Simulation summary

r²SCAN run on orthorhombic Sc4SrO6 in Cmcm finished: net moment = 0.00 μB per formula unit